Simulation summary

- hexagonal La<sub>3</sub>HfSb<sub>5</sub> (No. 193): r2SCAN cell volume (Z = 2) 517.9 Å³
- Ru7Al (Fm-3m): r2SCAN unit cell volume 436.5 Å³, number of formula units Z 4
- orthorhombic Nb<sub>3</sub>Ta (No. 69): r2SCAN unit-cell volume 576.5 Å³, number of formula units Z 8
- cubic Ru<sub>7</sub>Ni (No. 229): PET-OMat-S (machine-learned potential) conventional cell volume (16 atoms) 222.0 Å³
- Au2GeO2 (C2/c): PBE volume of the conventional unit cell (Z = 4) 339.6 Å³
- monoclinic Rb<sub>2</sub>N<sub>2</sub>F (No. 12): PBEsol unit cell volume (10 atoms) 210.7 Å³
- tetragonal InGaBi<sub>2</sub> (No. 122): PBEsol unit cell volume 554.8 Å³, number of formula units Z 4
- RbBaInThTe5 (Cmc21): r2SCAN+rVV10 unit cell volume 1373 Å³, number of formula units Z 4
- YCuZn2 (Fm-3m): rSCAN unit cell volume 270.9 Å³, number of formula units Z 4, volume per atom 16.93 Å³
- YCo2Si (R-3m): PBE unit cell volume (hexagonal axes, Z = 3) 193.8 Å³
- Heusler CeAu2In: r2SCAN volume of the conventional unit cell (16 atoms) 361.0 Å³
- rhombohedral FePd<sub>2</sub>Ag (No. 160): r2SCAN unit cell volume (hexagonal axes, 12 atoms) 179.4 Å³
- Ba2ZrPbO6 (P4/mmm): PBEsol cell volume V 151.0 Å³, number of atoms in the cell 10
- NaTi2BiO6 (R3): HSE06 unit cell volume (hexagonal axes, 30 atoms) 351.4 Å³
- Re4CN (P-6m2): r2SCAN volume of the unit cell 68.76 Å³, number of atoms in the cell 6
- monoclinic PtCrSe<sub>4</sub> (No. 12): r2SCAN+rVV10 unit cell volume 247.1 Å³, number of formula units Z 2
- tetragonal PbTa<sub>7</sub>O<sub>9</sub> (No. 123): HSE06 volume of the conventional unit cell (17 atoms) 214.9 Å³
- TiReO4 (C2/m): r2SCAN unit cell volume 255.4 Å³, number of formula units Z 4, volume per atom 10.64 Å³
- tetragonal SiO<sub>2</sub> (No. 141): r2SCAN conventional cell volume 964.8 Å³, number of formula units Z 16
- tetragonal BaCd<sub>2</sub>F<sub>7</sub> (No. 139): r2SCAN unit cell volume (20 atoms) 273.8 Å³
- rhombohedral ZrRuN<sub>2</sub> (No. 166): MACE-MPA-0 (machine-learned potential) unit cell volume (hexagonal axes) 130.6 Å³, number of formula units Z 3
- KNaLiVSe4 (I-4): r2SCAN-L conventional cell volume (Z = 2) 432.6 Å³
- Li3Zr2Ir4Te12 (Pm): r2SCAN+rVV10 unit cell volume (Z = 1) 514.9 Å³
- hexagonal Nb<sub>4</sub>N<sub>2</sub>O (No. 187): WC unit cell volume 87.56 Å³, number of formula units Z 1
- monoclinic Zr<sub>6</sub>CN<sub>3</sub> (No. 5): PET-OMat-S (machine-learned potential) conventional cell volume 299.7 Å³, number of atoms in the cell 20
- BaAu2GeS2Se2 (P21212): PBEsol unit cell volume 408.2 Å³, number of atoms in the cell 16, volume per atom 25.51 Å³
- MgTi16Fe15 (Fm-3m): r2SCAN volume of the conventional unit cell (128 atoms) 1655 Å³
- hexagonal Ba<sub>2</sub>Pt (No. 194): PBE cell volume 208.3 Å³, number of formula units Z 2
- hexagonal Cu<sub>3</sub>Al (No. 194): r2SCAN volume of the conventional unit cell (8 atoms) 96.44 Å³, volume per atom 12.05 Å³
- Sc2InAuSe4 (P2/m): PET-MAD-S 1.6 (machine-learned potential) volume of the unit cell (8 atoms) 192.7 Å³, volume per atom 24.09 Å³
- vacancy-ordered double perovskite Rb<sub>2</sub>PtBr<sub>6</sub>: r2SCAN unit cell volume (Z = 4) 1165 Å³, volume per atom 32.35 Å³
- orthorhombic HfZrTi<sub>2</sub>O<sub>8</sub> (No. 21): PBEsol conventional cell volume 304.3 Å³, number of formula units Z 2